Calculated properties

tetragonal PuPaSe4 [P4/mmm, no. 123] was studied in r2SCAN+rVV10, where its interband contribution to ε_2 at 3 eV equals 6.7 and its interband contribution to ε_2 at 5 eV equals 6.7.

Within r²SCAN, monoclinic GaIn6 [C2/m, no. 12] is found to have an interband contribution to ε_2 at 0.5 eV of 127, an interband contribution to ε_2 at 0.75 eV of 47, an interband contribution to ε_2 at 1 eV of 31, an interband contribution to ε_2 at 1.25 eV of 27, an interband contribution to ε_2 at 1.5 eV of 27 and an interband contribution to ε_2 at 2 eV of 19.

monoclinic Ga2In3Au8 [C2/m, no. 12] was studied in r²SCAN, where its interband contribution to ε_2 at 0.5 eV equals 134, its interband contribution to ε_2 at 0.75 eV equals 91, its interband contribution to ε_2 at 1 eV equals 54, its interband contribution to ε_2 at 1.25 eV equals 36, its interband contribution to ε_2 at 1.5 eV equals 29 and its interband contribution to ε_2 at 2 eV equals 19.

tetragonal Sn4Cu3IrSr2 [P-4m2, no. 115] was studied in r²SCAN, where its interband contribution to ε_2 at 3 eV equals 8.4 and its interband contribution to ε_2 at 5 eV equals 7.1.